Computed values

- Pa-Sc-Os compound PaScOs₂ in No. 225: r²SCAN volume of the conventional unit cell (Z = 4) 299.5 Å³
- gold tin bismuth antimonide (Au₃SnBiSb) in No. 63: r²SCAN volume of the conventional unit cell 576.9 Å³, number of formula units Z 4
- sodium erbium chloride (Na₃Er₂Cl₉) in No. 155: r²SCAN volume of the conventional unit cell (hexagonal axes) 2293 Å³, number of formula units Z 6, volume per atom 27.30 Å³
- Li₂AgPSe₄ in No. 121: PET-OMAD-S (machine-learned potential) volume of the conventional unit cell (16 atoms) 361.4 Å³, volume per atom 22.59 Å³